Computed values

MnCo10B3 (space group Fm-3m) / r2SCAN / bulk modulus B$_{0}$: 206 GPa
AgVOF4 (space group P21/c) / r2SCAN / bulk modulus B$_{0}$: 27 GPa
Ta2O3(SeO3)2 (space group P21/c) / r2SCAN / bulk modulus B$_{0}$: 65 GPa
tetragonal Nb$_{8}$Ni (space group I4/mmm) / r2SCAN / bulk modulus B$_{0}$: 181 GPa